Within PBE+D3(BJ), a freestanding sheet of ZrNCl (R-3m) (2-layer) is found to have a cleavage energy of 0.29 J/m². A sheet of As2Se3 (C2/m) (3 layers) was studied in PBE+D3(BJ), where its cleavage energy equals 0.54 J/m². A freestanding sheet of rhombohedral graphite (C) (R-3m) (3-layer) was studied in rev-vdW-DF2, where its cleavage energy equals 0.39 J/m². A sheet of Sc2Ge2S5 (P-3m1) (1 layer) was studied in rev-vdW-DF2, where its cleavage energy equals 0.29 J/m².